Calculated properties

With r²SCAN, we obtain for Ta2V in Cmcm a Bader volume averaged over Ta sites of 18.7 Å³ and a Bader volume averaged over V sites of 12.8 Å³.
Calculations on SnTa2O6 in C2/c with r²SCAN yield a Bader volume averaged over Sn sites of 20.4 Å³, a Bader volume averaged over Ta sites of 9.2 Å³ and a Bader volume averaged over O sites of 13.0 Å³.